Task: estimate the DFT (r2SCAN) result for Sr$_2$Ag$_3$Ga$_5$ [P$\bar{4}$m2].
Answer: product of resistivity and electron mean free path along the least favourable axis 32.7 ×10⁻¹⁶ Ω m²